{"compound": "Y-Ni-In-Sn compound Y3NiIn3Sn2", "space_group": "P-62m", "method": "r²SCAN", "magnetic moment per formula unit [μB]": 0.00}
{"compound": "Co2CuInNiSnTi2", "space_group": "Pmm2", "method": "GGA-PBEsol", "magnetic moment per formula unit [μB]": 0.00}
{"compound": "hafnium niobium vanadium nitride (HfNbVN3)", "space_group": "P312", "method": "LDA", "remark": "another spin order may be lower", "magnetic moment per formula unit [μB]": 0.71}
{"compound": "hafnium copper silicide (HfCu2Si2)", "space_group": "Immm", "method": "r²SCAN", "magnetic moment per formula unit [μB]": 0.00}
{"compound": "Tl2PbHgTe4", "space_group": "C222", "method": "r²SCAN+rVV10", "magnetic moment per formula unit [μB]": 0.00}
{"compound": "orthorhombic lanthanum tantalate", "method": "r²SCANh", "magnetic moment per formula unit [μB]": 0.00}
{"compound": "Fe-Co-Ni compound Fe2CoNi", "space_group": "P-6m2", "method": "LDA", "remark": "another spin order may be lower", "magnetic moment per formula unit [μB]": 5.17}
{"compound": "lutetium indium zirconium oxide (Lu2In2Zr3O12)", "space_group": "P1", "method": "r²SCAN", "magnetic moment per formula unit [μB]": 0.00}
{"compound": "Cr2MnSe6Si", "space_group": "R3", "method": "r²SCAN", "remark": "another spin order may be lower", "magnetic moment per formula unit [μB]": 11.0}
{"compound": "titanium chromium nitride (Ti2CrN3)", "space_group": "P-3m1", "method": "GGA-PBEsol", "remark": "another spin order may be lower", "magnetic moment per formula unit [μB]": 1.93}
{"compound": "Hf-Fe-Ni compound Hf6Fe5Ni", "space_group": "Immm", "method": "r²SCAN", "magnetic moment per formula unit [μB]": 0.00}
{"compound": "C6H23N3NiO7S", "space_group": "P-1", "method": "vdW-DF-cx", "remark": "another spin order may be lower", "magnetic moment per formula unit [μB]": 2.00}
{"compound": "AsIrSe", "space_group": "Pmn2_1", "method": "r²SCAN+rVV10", "magnetic moment per formula unit [μB]": 0.00}
{"compound": "C2FeO6Tl", "space_group": "R-3c", "method": "r²SCAN", "magnetic moment per formula unit [μB]": 0.00}
{"compound": "barium strontium zinc fluoride (BaSr3ZnF10)", "space_group": "I4mm", "method": "r²SCAN", "magnetic moment per formula unit [μB]": 0.00}
{"compound": "F4S2SrY2", "space_group": "I4/mmm", "method": "r²SCAN", "magnetic moment per formula unit [μB]": 0.00}